Simulation summary

r2SCAN with HSE06 band edges gives the point defect Eu_Ca in CaMgGe2O6 (space group C2/c) (under the most favorable growth conditions for the defect) a charge-state +1 formation energy (EF at the VB maximum) of -3.15 eV, a charge-state 0 formation energy (EF at the VB maximum) of 0.09 eV and a charge-state -1 formation energy (EF at the VB maximum) of 5.53 eV. r2SCAN with HSE06 band edges predicts that the point defect Br_Se in YSc3Se6 (space group P2_1/m) (2e site at (0.45, 0.25, 0.11), most favorable growth conditions for the defect) has a charge-state +1 formation energy (EF at the VB maximum) of -1.16 eV and a charge-state 0 formation energy (EF at the VB maximum) of -0.02 eV. r2SCAN+rVV10 with HSE06 band edges gives the point defect O_S in TlSbP2S6 (space group P2_1) (Wyckoff 2a (0.33, 0.42, 0.0), at the chemical potential limit that most favors the defect) (remark: further charges may be stable) a charge-state +1 formation energy (EF at the VB maximum) of 0.30 eV and a charge-state 0 formation energy (EF at the VB maximum) of 0.43 eV. r2SCAN with HSE06 band edges gives Ni on Zn's site in Zn4SeS3 (space group R3m) (site 3a at 0 0 0, in the growth that favours it most) a charge-state +1 formation energy (EF at the VB maximum) of 0.08 eV, a charge-state 0 formation energy (EF at the VB maximum) of 0.28 eV, a charge-state -1 formation energy (EF at the VB maximum) of 2.28 eV and a charge-state -2 formation energy (EF at the VB maximum) of 5.62 eV.